Simulation summary

* LiAgGa2S4 in I-4: DFT-r2SCAN conventional cell volume 332.3 Å³, number of formula units Z 2